AlCl3 (space group C2/m), ultrathin sheet, 4 layers
functional: PBE+D3(BJ)
cleaving energy: 0.19 J/m2

ordered SnSe1.25S0.75 (space group Cm), ultrathin sheet, 3 layers
functional: r2SCAN+D3(BJ)-ATM
cleaving energy: 0.26 J/m2

CuGaBr4 (space group P2/m), sheet, 3 layers
functional: PET-OMat-S+D3(BJ) (machine-learned potential)
cleaving energy: 0.26 J/m2

GaS (space group P-6m2), ultrathin sheet, 1 layer
functional: DFT-LDA
cleaving energy: 0.17 J/m2

SnPtS2Se2 (space group P2/m), ultrathin sheet, 1 layer
functional: PET-OMAD-S+D3(BJ) (machine-learned potential)
cleaving energy: 0.68 J/m2

FeS (space group P4/nmm), sheet, 4 layers
functional: PBE+D3(BJ)
remark: doubtful
cleaving energy: 0.54 J/m2

3R-TaS2 (space group R3m), ultrathin sheet, 1 layer
functional: PBE+D3(BJ)
cleaving energy: 0.54 J/m2

SnSb2Te4 (space group R-3m), ultrathin sheet, 2 layers
functional: DFT-LDA
cleaving energy: 0.31 J/m2

C (space group R-3m), ultrathin sheet, 1 layer
functional: vdW-DF-C09
cleaving energy: 0.50 J/m2

Mn2VSbTe5 (space group P3m1), sheet, 2 layers
functional: PBE+D3(BJ)
cleaving energy: 0.66 J/m2

Pd3P2S8 (space group P-3m1), ultrathin sheet, 1 layer
functional: r2SCAN+D3(BJ)
cleaving energy: 0.41 J/m2

2H-WTe2, ultrathin sheet, 3 layers
functional: r2SCAN+rVV10
cleaving energy: 0.38 J/m2